Calculated properties

| crystal | space group | system | functional | remark | cleavage energy [J/m2] |
|---|---|---|---|---|---|
| BiPd5Se2 | I4/mmm | 2D sheet, 3-layer | r²SCAN+D3(BJ) | - | 0.70 |
| ordered Hf0.6Zr0.4SSe | Cm | 2D sheet, 2-layer | r²SCAN+D3(BJ) | - | 0.35 |
| CdI2 | P-3m1 | 2D sheet, layer number N = 1 | LDA | - | 0.12 |
| ordered GeS0.5Se0.5 | P2_1/c | 2D sheet, layer number N = 1 | r²SCAN+rVV10 | doubtful: it relaxed to a cell whose proportions differ from the given one's by over 8% | 0.47 |